tetragonal CuZn2AlSe4 (I-42m), n-type conduction / r2SCAN + spin-orbit coupling / S (900 K, doping 1e+18 cm⁻³) -391 μV/K / S (900 K, doping 1e+19 cm⁻³) -204 μV/K / S (900 K, doping 1e+20 cm⁻³) -73 μV/K
Ba3Bi2Te2S4 (R-3m), holes / HSE06 + spin-orbit coupling / S (900 K, doping 1e+18 cm⁻³) -118 μV/K / S (900 K, doping 1e+19 cm⁻³) 136 μV/K / S (900 K, doping 1e+20 cm⁻³) 117 μV/K
pseudo-orthorhombic CaAl2Si2O8, n-type conduction / r2SCAN + spin-orbit coupling / S (900 K, doping 1e+18 cm⁻³) -550 μV/K / S (900 K, doping 1e+19 cm⁻³) -353 μV/K / S (900 K, doping 1e+20 cm⁻³) -169 μV/K
cubic Ba2ZrTiO6 (Fm-3m), hole-type charge carriers / r2SCAN + spin-orbit coupling / S (900 K, doping 1e+18 cm⁻³) 854 μV/K / S (900 K, doping 1e+19 cm⁻³) 656 μV/K / S (900 K, doping 1e+20 cm⁻³) 457 μV/K / S (900 K, doping 1e+21 cm⁻³) 259 μV/K
MgCdS2 (P3m1), holes / r2SCAN + spin-orbit coupling / S (900 K, doping 1e+18 cm⁻³) 747 μV/K / S (900 K, doping 1e+19 cm⁻³) 549 μV/K / S (900 K, doping 1e+20 cm⁻³) 352 μV/K / S (900 K, doping 1e+21 cm⁻³) 165 μV/K
CaLa2PtO6 (P21/c), electrons / HSE06 + spin-orbit coupling / S (900 K, doping 1e+18 cm⁻³) -817 μV/K / S (900 K, doping 1e+19 cm⁻³) -618 μV/K / S (900 K, doping 1e+20 cm⁻³) -420 μV/K / S (900 K, doping 1e+21 cm⁻³) -224 μV/K
SrAl2H2 (P-3m1), electrons / HSE06 + spin-orbit coupling / S (900 K, doping 1e+18 cm⁻³) -35 μV/K / S (900 K, doping 1e+19 cm⁻³) -37 μV/K / S (900 K, doping 1e+20 cm⁻³) -60 μV/K / S (900 K, doping 1e+21 cm⁻³) -64 μV/K
triclinic ReTe2 (P-1), n-type conduction / r2SCAN + spin-orbit coupling (remark: The undoped crystal's own electrons and holes change the coefficient by 10 μV/K or more up to 10¹⁹ per cm³ at 600 K and up to 10²⁰ at 900 K, and the second set's often at heavier doping and lower temperature too. Those values, of which some even have their sign reversed, hang on the gap, and on giving electrons and holes the same relaxation time. r2SCAN usually makes a gap too narrow. HSE06 gives these bands a gap of 0.81 eV) / S (900 K, doping 1e+18 cm⁻³) 113 μV/K / S (900 K, doping 1e+19 cm⁻³) 19 μV/K / S (900 K, doping 1e+20 cm⁻³) -284 μV/K / S (900 K, doping 1e+21 cm⁻³) -141 μV/K
tetragonal BaSeS2 (P-42_1m), hole-type charge carriers / HSE06 + spin-orbit coupling / S (900 K, doping 1e+18 cm⁻³) 772 μV/K / S (900 K, doping 1e+19 cm⁻³) 574 μV/K / S (900 K, doping 1e+20 cm⁻³) 377 μV/K / S (900 K, doping 1e+21 cm⁻³) 191 μV/K
orthorhombic SrLaGa3O7 (Cmm2), n-type conduction / HSE06 + spin-orbit coupling / S (900 K, doping 1e+18 cm⁻³) -519 μV/K / S (900 K, doping 1e+19 cm⁻³) -322 μV/K / S (900 K, doping 1e+20 cm⁻³) -144 μV/K
davidlloydite (Zn3(AsO4)2·4H2O), n-type conduction / HSE06 + spin-orbit coupling / S (900 K, doping 1e+18 cm⁻³) -529 μV/K / S (900 K, doping 1e+19 cm⁻³) -332 μV/K / S (900 K, doping 1e+20 cm⁻³) -152 μV/K
rhombohedral Hg5Te4S (R3m), n-type conduction / r2SCAN + spin-orbit coupling (remark: The undoped crystal's own electrons and holes change the coefficient by 10 μV/K or more up to 10¹⁹ per cm³ at 300 K, up to 10²⁰ at 600 K and up to 10²⁰ at 900 K, and the second set's often at heavier doping and lower temperature too. Those values hang on the gap, and on giving electrons and holes the same relaxation time. r2SCAN usually makes a gap too narrow) / S (900 K, doping 1e+19 cm⁻³) -20 μV/K / S (900 K, doping 1e+20 cm⁻³) -99 μV/K
NbSiSb (P4/nmm), holes / HSE06 + spin-orbit coupling / S (900 K, doping 1e+18 cm⁻³) -13 μV/K / S (900 K, doping 1e+19 cm⁻³) -12 μV/K / S (900 K, doping 1e+20 cm⁻³) -12 μV/K / S (900 K, doping 1e+21 cm⁻³) 0 μV/K
monoclinic BaSr5O6 (C2/m), n-type conduction / r2SCAN + spin-orbit coupling / S (900 K, doping 1e+18 cm⁻³) -660 μV/K / S (900 K, doping 1e+19 cm⁻³) -462 μV/K / S (900 K, doping 1e+20 cm⁻³) -268 μV/K / S (900 K, doping 1e+21 cm⁻³) -96 μV/K
orthorhombic C6H12Cl2GeSe2 (Cmc2_1), n-type conduction / HSE06 + spin-orbit coupling / S (900 K, doping 1e+18 cm⁻³) -736 μV/K / S (900 K, doping 1e+19 cm⁻³) -537 μV/K / S (900 K, doping 1e+20 cm⁻³) -340 μV/K / S (900 K, doping 1e+21 cm⁻³) -147 μV/K
monoclinic PtGeO4 (C2/m), n-type conduction / HSE06 + spin-orbit coupling / S (900 K, doping 1e+18 cm⁻³) -652 μV/K / S (900 K, doping 1e+19 cm⁻³) -455 μV/K / S (900 K, doping 1e+20 cm⁻³) -267 μV/K / S (900 K, doping 1e+21 cm⁻³) -138 μV/K